Calculated properties

GGA-PBEsol run on Mo2Co3Al in Cmmm finished: cell volume V (12 atoms) = 145.9 Å³, volume per atom = 12.16 Å³